H₂CdGeO₄ (Pm) by SevenNet-l3i5 (machine-learned potential) => volume of the unit cell 75.11 Å³, number of atoms in the cell 8, volume per atom 9.389 Å³
intermetallic Fe₃Co₂Rh₃ (Cmmm) by r2SCAN => volume of the unit cell 205.3 Å³, number of formula units Z 2
CuTi2Te4 (Fd-3m) by r²SCAN+rVV10 => cell volume V 1445 Å³, number of formula units Z 8, volume per atom 25.81 Å³
WMoSe₂Te₂ (Pm) by PBE+D3(BJ) => volume of the conventional unit cell 266.8 Å³, number of atoms in the cell 12
CuInZrS3 (Cmcm) by r2SCAN => unit cell volume (Z = 4) 506.9 Å³, volume per atom 21.12 Å³
intermetallic SrAl (C2/m) by r²SCAN+D4 => volume of the unit cell 294.4 Å³, number of atoms in the cell 8, volume per atom 36.80 Å³
intermetallic Sr₃Pt (P6₃22) by r²SCAN+rVV10 => unit cell volume 333.4 Å³, number of atoms in the cell 8
SnGe₃SeSTe₂ (Pm) by SevenNet-l3i5 (machine-learned potential) => unit cell volume 216.0 Å³, number of atoms in the cell 8